First-principles data

Calculations on Tl2GeTe5 (P4/mbm) with r2SCAN+rVV10 yield a volume of the unit cell of 1034 Å³, a number of atoms in the cell of 32 and a volume per atom of 32.31 Å³.

Calculations on CaMgNiGa2 (P4/mmm) with LDA yield a unit cell volume (5 atoms) of 94.86 Å³.

With BLYP, we obtain for paraelectric SbSI (Pnma) (remark: it relaxed far from the starting structure) a unit cell volume of 676.7 Å³ and a number of atoms in the cell of 12.

Calculations on SbTeI (C2/m) with rev-vdW-DF2 yield a conventional cell volume of 425.6 Å³, a number of formula units Z of 4 and a volume per atom of 35.47 Å³.

With LDA, we obtain for rock salt SnS a unit cell volume of 183.9 Å³ and a number of atoms in the cell of 8.

With GGA-PBEsol, we obtain for Pb3SnMgTe5 (R3m) a cell volume (hexagonal axes) of 944.6 Å³ and a number of formula units Z of 3.

Calculations on Au4PbSnP4 (Amm2) with PET-MAD-S 1.6 (machine-learned potential) yield a cell volume of 417.6 Å³, a number of atoms in the cell of 20 and a volume per atom of 20.88 Å³.

With LDA+U, we obtain for Nd3PbN (Pm-3m) a volume of the unit cell (5 atoms) of 117.6 Å³ and a volume per atom of 23.53 Å³.

With LDA, we obtain for YNi2GeAs (I4mm) a unit-cell volume (Z = 2) of 151.6 Å³ and a volume per atom of 15.16 Å³.

With GGA-PBEsol, we obtain for Mn2Co4AlGe (P4/mmm) a cell volume V of 90.34 Å³ and a number of formula units Z of 1.

With GGA-PBEsol, we obtain for BaMgGa3 (I-4m2) a cell volume V (10 atoms) of 230.1 Å³ and a volume per atom of 23.01 Å³.

Calculations on HfTa2CoB3 (Cmcm) with r²SCAN yield a cell volume V of 321.2 Å³ and a number of atoms in the cell of 28.

With r2SCAN+rVV10, we obtain for Tl3U3NpS8 (R-3m) a cell volume (hexagonal axes) of 1277 Å³ and a number of atoms in the cell of 45.

With LDA, we obtain for CdZnSe2 (P3m1) a unit cell volume of 96.79 Å³, a number of formula units Z of 1 and a volume per atom of 24.20 Å³.

Calculations on MgHg3S2Te2 (Amm2) with GGA-PBEsol yield a unit-cell volume of 466.9 Å³ and a number of atoms in the cell of 16.

Calculations on YLaIrZn (F-43m) with r²SCAN yield a unit cell volume (Z = 4) of 363.0 Å³.